crystal	space group	functional	remark	magnetic moment per formula unit [μB]
BaCs2Ge4	I4/mcm	r²SCAN+rVV10	-	0.00
Ti2Th2La3N8	I4mm	r²SCAN	-	0.00
OsSc32Sb31	Im-3m	PBEsol	-	0.00
spinel manganese(IV) oxide	-	r²SCAN+rVV10	not the ground state	3.0
HgZr4F2	P-3m1	r²SCAN	-	0.00
CoFe7	Im-3m	WC	-	18.11
Ca2Rh2In	P4/mbm	r²SCAN	-	0.00
half-Heusler SnIrTa	-	r²SCAN+rVV10	-	0.00